Computed values

Q: What does HSE give for Ta₂CoF₁₂ (P1̄)?
A: The calculated E_g (direct) is 5.16 eV and the calculated band-gap energy (incl. SOC) is 5.07 eV.

Task: estimate the GGA-PBEsol result for Zn₄Hg₂TeSSe₄ (C2).
Answer: mean atomic volume 24.6 A^3/atom

Task: estimate the r²SCAN result for Ca₂SiF₈ (C2/m).
Answer: energy above the convex hull 16 meV atom⁻¹, cohesive energy E_c 5.33 eV/atom and ρ 3.21 g cm⁻³

Q: What does GGA-PBEsol give for a neutral O vacancy (V(O)) in BiRu₂O₆ (P3̄1m) (27-atom supercell, elemental reference states)?
A: The ΔE_f is 2.93 eV.

Task: estimate the r2SCAN+rVV10 with HSE06 band edges result for the tetragonal InGaSb₂(100) [zincblende (110)]/rhombohedral RbLaS₂(101̄4) interface.
Answer: barrier height for holes going from InGaSb₂ to RbLaS₂ 2.12 eV and barrier height for electrons going from RbLaS₂ to InGaSb₂ -1.20 eV

Q: What does r2SCAN+rVV10 give for a-SiYOxNy (Si:Y = 72:28, O:N = 58:42) (remark: a learned potential made the glass)?
A: The mass density is 3.522 g cm⁻³, the E-modulus is 132.677 GPa, the avg. CN of cations is 4.703, the mean bond distance is 1.957 Å and the formation energy per atom is -2.368 eV/atom.

Q: What does r²SCAN give for ScPd4Zn5 (P4/mmm) (remark: elastically unstable)?
A: The C11 is 135 GPa, the C12 is 145 GPa, the C13 is 118 GPa, the C33 is 170 GPa, the C44 is 74.5 GPa and the C66 is 86.3 GPa.

Task: estimate the r²SCAN result for Zn₄Ag₅Mg (P4/mmm).
Answer: C11 113 GPa, C12 88.3 GPa, C13 92.0 GPa, C33 105 GPa, C44 63.0 GPa and C66 58.9 GPa

Q: What does r²SCAN give for SrCsH₂F (P4/mmm) (pressurized to 1.5 GPa)?
A: The mean atomic volume is 21.2 A^3/atom.

Q: What does r2SCAN+rVV10 give for Sc2InAl3N6 (P3m1)?
A: The formation enthalpy is -1.39 eV/atom.

Q: What does r²SCAN give for TlAgCaF6 (P42nm)?
A: The number of 6s electrons per thallium atom in filled states is 0.6, the normalized first moment of the occupied Tl 6s projected density of states about the VBM is -6.90 eV, the number of 6p electrons per thallium atom in filled states is 0.5, the normalized first moment of the occupied Tl 6p projected density of states about the VBM is -4.83 eV, the number of 4d electrons per silver atom in filled states is 9.9 and the normalized first moment of the occupied Ag 4d projected density of states about the VBM is -0.75 eV.

Task: estimate the r²SCAN result for Gd₂GeMoO₈ (I4̄).
Answer: total magnetic moment per atom 0.00 μB/atom

Task: estimate the HSE06 with spin–orbit coupling result for the AlGaAs (Al fraction 0.8125)/AlAsP (P fraction 0.375) heterojunction (substrate: GaAs(110)).
Answer: barrier height for electrons going from Al₀.₈₁₂₅Ga₀.₁₈₇₅As to AlAs₀.₆₂₅P₀.₃₇₅ -0.221 eV, barrier height for holes going from Al₀.₈₁₂₅Ga₀.₁₈₇₅As to AlAs₀.₆₂₅P₀.₃₇₅ 0.246 eV, calculated bandgap of Al₀.₈₁₂₅Ga₀.₁₈₇₅As 1.961 eV and calculated bandgap of AlAs₀.₆₂₅P₀.₃₇₅ 1.986 eV

Q: What does r2SCAN+rVV10 give for OsCl₃F (Pmma)?
A: The calculated E_g (direct) is 1.12 eV and the calculated band-gap energy (incl. SOC) is 0.82 eV.

Task: estimate the HSE result for Cd3PtGa3Ge2 (P-62m) (at 3 GPa) (remark: doubtful).
Answer: near-Fermi-level density of states (DOS, window half-width ≈ 0.2 eV) 0.258 states/eV per atom

Q: What does r²SCAN give for Hf₄GeP (P4/mcc)?
A: The number of 5d electrons per hafnium atom in filled states is 3.1, the mean energy of the filled hafnium 5d states measured from the Fermi level is -2.10 eV, the number of 4s electrons per germanium atom in filled states is 1.2, the mean energy of the filled germanium 4s states measured from the Fermi level is -9.44 eV, the number of 4p electrons per germanium atom in filled states is 3.0 and the mean energy of the filled germanium 4p states measured from the Fermi level is -3.57 eV.